DFT results

Calculations on tetragonal HfV2 (space group I4122) with r2SCAN meta-GGA yield a calculated band gap including spin-orbit coupling of 0.00 eV. Experimentally, HfV2 (C15 Laves (MgCu2 type), Fd-3m) has a band gap of 0 eV (a metal, no gap).
Calculations on hexagonal Rh6Sn3B2Bi2 (space group P-62m) with r2SCAN meta-GGA yield a calculated band gap including spin-orbit coupling of 0.00 eV.
Calculations on rhombohedral Fr2CdZn3F12 (space group R-3m) with r2SCAN meta-GGA yield a calculated band gap including spin-orbit coupling of 0.00 eV.
Calculations on EuIrGa2 (space group Cmcm) with r2SCAN meta-GGA yield a calculated band gap including spin-orbit coupling of 0.00 eV.
With r2SCAN meta-GGA, we obtain for Hf5ZrN6 (space group C2/m) a calculated band gap including spin-orbit coupling of 0.00 eV.
Calculations on monoclinic V2WPt8 (space group C2/m) with r2SCAN meta-GGA yield a calculated band gap including spin-orbit coupling of 0.00 eV.
Calculations on triclinic CrTa2Te6 (space group P-1) with r2SCAN+rVV10 yield a calculated band gap including spin-orbit coupling of 0.00 eV.
With HSE06 hybrid DFT, we obtain for tetragonal LaRuSbO (space group P4/nmm) a calculated band gap including spin-orbit coupling of 0.00 eV.
Calculations on Pd8In2Te (space group P4/mmm) with HSE06 hybrid DFT yield a calculated band gap including spin-orbit coupling of 0.00 eV.
With r2SCAN+rVV10, we obtain for rhombohedral AcHI (space group R-3m) a calculated band gap including spin-orbit coupling of 0.00 eV.
With r2SCAN meta-GGA, we obtain for monoclinic AcNp2O8 (space group C2/m) a calculated band gap including spin-orbit coupling of 0.00 eV.
Calculations on tetragonal Pu2Ti2O5Te2 (space group I4/mmm) with r2SCAN+rVV10 yield a calculated band gap including spin-orbit coupling of 0.00 eV.